Computed values

r2SCAN run on Hf12Ga4Sn5B12 (#157) finished: unit cell volume (33 atoms) = 496.0 Å³
r2SCAN run on Ag2Cu3Al3 (#12) finished: unit cell volume = 227.9 Å³, number of atoms in the cell = 16, volume per atom = 14.24 Å³
r2SCAN run on La3YTi2O10 (Pm) finished: unit cell volume = 238.7 Å³, number of atoms in the cell = 16
PBE run on RbMg2AsS (#119) finished: unit cell volume = 310.9 Å³, number of formula units Z = 2
PBEsol run on Ga4P3As (#160) finished: unit cell volume (hexagonal axes) = 497.2 Å³, number of atoms in the cell = 24
MS1 run on Cd5STe4 (I-4m2) finished: unit cell volume = 661.0 Å³, number of formula units Z = 2
PBEsol run on Y4Sb3Bi (Fmmm) finished: unit cell volume = 930.4 Å³, number of atoms in the cell = 32
HSE03+SOC run on In2Al2PSbAs2 (Pm) finished: unit cell volume = 211.2 Å³, number of formula units Z = 1